| Compound | Symmetry | Case | Functional | Remark | Result |
|---|---|---|---|---|---|
| In3Pd12Y | P4/mmm | - | r²SCAN | - | shear modulus G 42.4 GPa; elastic modulus (E) 116 GPa; Poisson's ratio 0.37; mass per unit volume 10.9 g/cm3; bulk modulus under hydrostatic loading 153 GPa; universal anisotropy factor A_U 2.4 |
| Zn2SrP2 | I4/mmm | - | r²SCAN | - | shear modulus G 22.4 GPa; elastic modulus (E) 60.0 GPa; Poisson's ratio 0.34; mass per unit volume 4.65 g/cm3; bulk modulus under hydrostatic loading 62.8 GPa; universal anisotropy factor A_U 6.3 |
| PtCuSbSe3 | P212121 | - | r²SCAN with spin–orbit coupling | - | VB spin splitting 91 meV; spin splitting of the conduction band 31 meV |
| InPt6As | P4/mmm | - | r²SCAN | - | NN Pt–As separation 2.79 Å; smallest platinum–platinum separation d_min 2.79 Å; NN Pt–In separation 2.83 Å |
| Pt2PdCaB | P4/mmm | - | r²SCAN | elastically unstable | C11 284 GPa; C12 89.6 GPa; C13 111 GPa; C33 194 GPa; C44 9.2 GPa; C66 -14.7 GPa |
| GaSr5 | P4/mmm | - | r²SCAN+D3(BJ) | - | average DOS within approximately ±0.2 eV of the Fermi level 1.026 states/eV per atom |
| MoPd | Pmma | - | r²SCAN | metallic, and in good metals electrons carry most of the heat | Wiedemann–Franz estimate of κ_e at T = 300 K 36 W/mK; ratio of bulk modulus to shear modulus 2.45; longitudinal sound velocity v_L 5.83 km s⁻¹; transverse wave speed c_T 3.00 km s⁻¹; mean acoustic wave velocity 3.35 km s⁻¹; T_D 405 K; theoretical minimum κ_L 1.1 W/mK |
| Zn2Mo | Fd-3m | - | r²SCAN | - | R(450 nm) 60 %; R(550 nm) 58 %; R(633 nm) 54 %; R(650 nm) 55 % |
| C3H6N2O2S | P21/c | - | r²SCAN+rVV10 shifted to the HSE06 gap | - | RI at 589 nm (65° from the c axis) 1.53; refractive index n_b at 589 nm 1.84; principal refractive index at 589 nm (18° from a) 1.90 |
| Zr3Ta3FeGa2 | P-62m | - | r²SCAN | - | bare conduction-electron plasma energy E_p 4.03 eV; lowest unscreened intraband plasma energy over electric-field directions 2.16 eV; lowest plasmon frequency 18.55 eV; plasmonic quality factor −ε_1/ε_2 at 633 nm 0.10; α_s (opaque sample) 43 %; visible light transmittance of a 10 nm film 26 % |
| C4H2O4Pb | P21/c | - | r²SCAN+rVV10 | - | m_h at 3° to the (100) plane normal 3.5 mₑ; m* of holes at 3° from the c-axis 5.8 mₑ; hole mass along the b-axis 10 mₑ |
| MgRh6Zn | C2/m | - | r²SCAN | - | zz component of the Mg electric-field-gradient tensor in its principal axis system 0.11 ×10²¹ V/m²; EFG asymmetry (Mg) 0.41; absolute value of the nuclear quadrupole coupling constant of magnesium 0.516 MHz; maximum magnesium nuclear quadrupole resonance (NQR) frequency 0.150 MHz; zz component of the Zn electric-field-gradient tensor in its principal axis system 0.54 ×10²¹ V/m²; EFG asymmetry (Zn) 0.31 |
| Tb2CdGe2 | P4/mbm | - | r²SCAN | - | electronic DOS at the Fermi energy 0.29 per eV per atom |
| IrPSe | P21/c | - | r²SCAN | - | density of states effective mass for electrons 1.9 mₑ; conduction band effective density of states N_c at 300 K 6.7e+19 cm⁻³; gap to the next-higher conduction band 0.00 eV; hole effective mass m_h* 0.40 mₑ; density of states effective mass of holes 0.72 mₑ; hole effective density of states (Nv) at 300 K 1.5e+19 cm⁻³ |
| BaSr5Si2O10 | Fmm2 | -2.4% biaxial strain in the (001) plane | r²SCAN | - | unit cell dimension a 9.589 Å; lattice constant b 10.59 Å; length of lattice vector c 10.19 Å; mass per unit volume 5.083 g/cm3; average nearest-neighbor distance ⟨d_NN⟩ 2.017 Å; shortest Si nearest-neighbour distance 1.624 Å |
| Bi2CaO4 | C2/m | - | r²SCAN | - | m_h* (21° from c*) 1.9 mₑ; hole mass along the b-axis 4.1 mₑ; m_h* (21° from a) 6.8 mₑ |
| GaAlN2 | Pmc21 | - | r²SCANh | - | calculated band gap 4.3 eV |
| trigonal BiPO4 (10-10)/tetragonal BPO4 (100) junction | - | - | r²SCAN+rVV10 | - | minimum interfacial distance 1.42 Å |
| Y2Co3Ru | R-3m | - | r²SCAN | - | reflection dip wavelength λ_dip 620 nm; reflectance at the local minimum of the reflection spectrum 56 % |
| CuCoTa4 | P4/mcc | - | r²SCAN | - | C11 329 GPa; C12 166 GPa; C13 159 GPa; C33 342 GPa; C44 84.6 GPa; C66 69.3 GPa |
| ordered ZnSn0.5Ge0.5As2 | I-4 | - | r²SCAN+rVV10 | - | mass per unit volume 5.47 g/cm3; formation energy ΔE_cp relative to the most competing phases 6 meV atom⁻¹; cohesion energy 3.12 eV per atom |
| CTi2 | P-3m1 | on the lattice of CV2 | HSE06 | - | Debye temperature from elastic constants 714.6 K |
| Na2Os4O19Se4 | P-1 | - | r²SCAN | - | largest spin magnetic moment in an atom-centered sphere 0.81 Bohr magnetons |
| monoclinic YLiO2 | P21/c | at a temperature of 600 K | r²SCAN | - | cubic anharmonic force as a percentage of the harmonic force at classical thermal displacements 23; 4ph percentage of the scattering rate of heat-carrying modes 9; percentage contribution of tunneling to thermal conductivity 20 |